Simulation summary

formula	symmetry	case	method	remark	result
P63/mmc Hf(0001) on R-3m KLaS2(10-14), fit 4	-	-	r2SCAN+rVV10	this method failed a lab check: work of separation	ideal work of separation 1.25 J m-2
Ca1 In5 Zn1	P4/mmm	Hg_Zn, on 1 of 4 sublattice sites	WC	-	density of electronic states g(E) within roughly 0.4 eV on either side of the Fermi level 0.423 states/eV per atom
Ga1 Hf5	Cmmm	-	DFT (r2SCAN)	-	Im ε_inter at ħω = 3 eV 15; Im ε_inter at ħω = 5 eV 10
Ba5(BO3)3Br	C2221	gap: HSE06, wavelength: 589, thickness: 500	DFT (r2SCAN)	-	theoretical Kane energy E_P of the lowest direct interband transition 0.02 eV
B2 Bi4 O9	P2_1/c	-	revPBE	-	ΔE_f -1.51 eV/atom
Nb2Sn	I4/mmm	-	DFT (r2SCAN)	-	ΔE_f -0.19 eV/atom
Ca3B2N4	Pnnm	interstitial Ca	hybrid DFT (HSE06)	further charges may be stable	charge-state transition level (+/2+) referenced to the VBM 3.45 eV; charge-state transition level (+/2+) under the CBM 0.12 eV; charge-state transition level (0/+) referenced to the VBM 3.54 eV; charge-state transition level (0/+) under the CBM 0.03 eV
F1 Ir1 S1	P4_2mc	-	r2SCAN+rVV10	-	density 9.31 g/cm^3; energy relative to competing phases 130 meV atom⁻¹; cohesive energy 4.73 eV/atom